With PBEsol+SOC, we obtain for orthorhombic Ba2PtIrN2 in Pmmm an intraband plasma frequency Ωp of 4.4 eV, a root-mean-square Fermi velocity of 0.71 ×10⁶ m/s, a logarithmic average phonon frequency ω_log of 20 meV, a coupling-weighted RMS phonon energy of 48 meV, a λ⟨ω²⟩ of 270 meV² and a phonon energy at which the cumulative electron-phonon coupling λ(ω) reaches half its total of 14 meV.
With r2SCAN, we obtain for Nb6Mo5Ge in Immm a Nb 4d partial density of states at the Fermi level per eV per Nb atom of 0.44, a Mo 4d partial density of states at the Fermi level per eV per Mo atom of 0.48, a Ge 4s partial density of states at the Fermi level per eV per Ge atom of 0.050 and a Ge 4p partial density of states at the Fermi level per eV per Ge atom of 0.24.
With HSE06, we obtain for chalcopyrite AgGaSe2 in I-42d (shear strain of +3.38% between the [001] and [110] directions) an average distance from each atom to its closest neighbor of 2.477 angstrom, a minimum first-shell distance around Se of 2.415 angstrom and a longest Se–neighbour distance in the first coordination sphere of 2.675 angstrom.
With r2SCAN, we obtain for a (210)-oriented surface of tetragonal Ta4BeAl in P4/mcc an E_surf of 2.97 J m-2.
Calculations on hexagonal KAgTe in P63/mmc with r2SCAN+SOC yield a SOC-induced valence-band spin splitting of 0.00 meV, a k-linear spin-splitting coefficient of the valence band of 0.00 eV Å, a conduction-band spin splitting of 0.00 meV and a conduction band spin splitting parameter αc of 0.00 eV Å.
Calculations on LiF(100) covered by BaNb4O6(001) with r2SCAN+rVV10 yield a shortest nearest-neighbour distance across the interface of 2.49 angstrom and an interface dipole of 0.62 eV.
Calculations on monoclinic CdGe(PO4)2 in C2/m with r2SCAN yield an electron density-of-states effective mass of 0.43 m_0, a Nc at room temperature of 7e+18 cm⁻³, an energy distance from the lowest conduction band to the next of 2.72 eV, a hole effective mass of 1.6 m_0, a valence-band density-of-states effective mass of 1.9 m_0 and an effective density of states for holes at room temperature of 6.6e+19 cm⁻³.
With r2SCAN+rVV10, we obtain for trigonal Cd5TeSe4 in P3m1 a shear modulus G of 13.7 GPa, a Young's modulus of 37.8 GPa, a Poisson's ratio σ of 0.38, a mass density of 5.64 g/cm3, a bulk modulus −V(∂P/∂V) of 51.0 GPa and an elastic anisotropy (universal index) of 0.25.
With r2SCAN, we obtain for tetragonal Cd2HgSTe2 in I-4m2 an a of 4.501 angstrom, a unit-cell edge length c of 18.81 angstrom, a mass density of 6.212 g/cm3 and an average distance from each atom to its closest neighbor of 2.710 angstrom.
With r2SCAN+rVV10, we obtain for tetragonal Fr2NbSCl5 in I4mm an energy offset between the first and second valence bands of 0.00 eV.
Calculations on orthorhombic Lu2SSe2 in Immm with PET-OMat-S (machine-learned potential) yield a ΔEf of -1.90 eV per atom.
Calculations on rhombohedral CsLiUP2S8 in R-3c with r2SCAN+rVV10 yield a ΔE_hull of 0.0 meV/atom, an E_coh of 4.14 eV per atom, a mass density of 3.57 g/cm3 and a ΔEf with SOC of -1.050 eV per atom.